With r2SCAN meta-GGA, we obtain for Zr2Ti2In3 (Cmmm, No. 65) a resistivity × MFP, worst axis of 50.4 ×10⁻¹⁶ Ω m².
Calculations on Zr2CuAu3Al2 (P3m1) with r2SCAN meta-GGA yield a resistivity × MFP, worst axis of 22.5 ×10⁻¹⁶ Ω m².
With r2SCAN meta-GGA, we obtain for SrPd4Si (Pmma, No. 51) a resistivity × MFP, worst axis of 35.4 ×10⁻¹⁶ Ω m².
With r2SCAN meta-GGA, we obtain for NbPtAu (Cmcm, No. 63) a resistivity × MFP, worst axis of 22.0 ×10⁻¹⁶ Ω m².
With r2SCAN meta-GGA, we obtain for ScMn4As2 (P4_2/mnm, No. 136) a resistivity × MFP, worst axis of 57.3 ×10⁻¹⁶ Ω m².
Calculations on Sc3AlB4 (Pmmm) with r2SCAN meta-GGA yield a resistivity × MFP, worst axis of 26.8 ×10⁻¹⁶ Ω m².
Calculations on NbV3C2As2 (P3m1, No. 156) with r2SCAN meta-GGA yield a resistivity × MFP, worst axis of 13.5 ×10⁻¹⁶ Ω m².
With r2SCAN meta-GGA, we obtain for YFe3 (P63/mmc) a resistivity × MFP, worst axis of 28.6 ×10⁻¹⁶ Ω m² and a spin polarization of the current of 69 %.